In4SnO8 (space group C2/m); DD-RSH-CAM with spin-orbit coupling; offset of the lowest direct gap above the band gap calculated with DD-RSH-CAM 0.06 eV
Mg3Ta6O11 (space group P-3m1); DD-RSH-CAM with spin-orbit coupling; offset of the lowest direct gap above the band gap calculated with DD-RSH-CAM 0.53 eV
ordered Hf0.5Zr0.5O2 (space group P-4m2); DD-RSH-CAM with spin-orbit coupling; offset of the lowest direct gap above the band gap calculated with DD-RSH-CAM 0.08 eV
GeSi5 (space group P-3m1); DD-RSH-CAM with spin-orbit coupling; offset of the lowest direct gap above the band gap calculated with DD-RSH-CAM 0.86 eV
double perovskite Ba2InNbO6; DD-RSH-CAM with spin-orbit coupling; offset of the lowest direct gap above the band gap calculated with DD-RSH-CAM 0.06 eV
CaBi2O6 (space group P-31m); DD-RSH-CAM with spin-orbit coupling; offset of the lowest direct gap above the band gap calculated with DD-RSH-CAM 0.21 eV
LuBO3 (space group P63/m); DD-RSH-CAM with spin-orbit coupling; offset of the lowest direct gap above the band gap calculated with DD-RSH-CAM 0.01 eV
Ra2Sc2O5 (space group Pbam); DD-RSH-CAM with spin-orbit coupling; offset of the lowest direct gap above the band gap calculated with DD-RSH-CAM 0.20 eV